| formula | space group | theory | result | expt. |
|---|---|---|---|---|
| LaRh2Pt | #166 | r2SCAN meta-GGA | rigidity modulus 59.3 GPa; tensile modulus 159 GPa; Poisson's ratio ν 0.34; density ρ 12.1 g/cm³; bulk modulus 165 GPa; elastic anisotropy (universal index) 0.53 | - |
| CsMg2P3O10 | #60 | r2SCAN meta-GGA | rigidity modulus 22.7 GPa; tensile modulus 59.9 GPa; Poisson's ratio ν 0.32; density ρ 3.04 g/cm³; bulk modulus 51.5 GPa; elastic anisotropy (universal index) 0.90 | - |
| HfSe5 | #63 | r2SCAN+rVV10 | rigidity modulus 15 GPa; tensile modulus 39 GPa | - |
| NiIr2Zn3 | #65 | r2SCAN meta-GGA | rigidity modulus 85.0 GPa; tensile modulus 224 GPa; Poisson's ratio ν 0.32; density ρ 13.6 g/cm³; bulk modulus 207 GPa; elastic anisotropy (universal index) 1.3 | - |
| monoclinic Bi2Te2O5(TeO3)2 | - | r2SCAN meta-GGA | rigidity modulus 25.7 GPa; tensile modulus 63.7 GPa; Poisson's ratio ν 0.24; density ρ 6.90 g/cm³; bulk modulus 39.9 GPa; elastic anisotropy (universal index) 0.74 | Bi2Te2O5(TeO3)2 (chekhovichite, P21): density 7.005 g/cm³ (from X-ray cell) |
| Y3CuSiS7 | #173 | r2SCAN meta-GGA | rigidity modulus 37.9 GPa; tensile modulus 96.9 GPa; Poisson's ratio ν 0.28; density ρ 4.01 g/cm³; bulk modulus 72.6 GPa; elastic anisotropy (universal index) 0.36 | density 4.069 g/cm³ (hexagonal, X-ray density) |
| C6H6AgClO4 | #63 | r2SCAN+rVV10 | rigidity modulus 9.5 GPa; tensile modulus 25.1 GPa; Poisson's ratio ν 0.32; density ρ 2.68 g/cm³; bulk modulus 22.2 GPa; elastic anisotropy (universal index) 2.2 | - |
| Zr5AlSn3 | #193 | r2SCAN meta-GGA | rigidity modulus 73.3 GPa; tensile modulus 181 GPa; Poisson's ratio ν 0.23; density ρ 7.19 g/cm³; bulk modulus 113 GPa; elastic anisotropy (universal index) 0.03 | - |
| SrIr2Sn2 | P4/nmm | DFT-LDA | rigidity modulus 34 GPa; tensile modulus 93 GPa | - |
| ScZn2Ge2 | #63 | r2SCAN meta-GGA | rigidity modulus 59.3 GPa; tensile modulus 146 GPa; Poisson's ratio ν 0.23; density ρ 6.45 g/cm³; bulk modulus 88.5 GPa; elastic anisotropy (universal index) 0.22 | - |
| PtCr2O6 | #58 | r2SCAN+U | rigidity modulus 85.4 GPa; tensile modulus 219 GPa; Poisson's ratio ν 0.28; density ρ 6.98 g/cm³; bulk modulus 154 GPa; elastic anisotropy (universal index) 0.97 | - |
| TaAl10 | Fd-3m | r2SCAN meta-GGA | rigidity modulus 47.1 GPa; tensile modulus 121 GPa; Poisson's ratio ν 0.29; density ρ 3.85 g/cm³; bulk modulus 95.0 GPa; elastic anisotropy (universal index) 1.5 | - |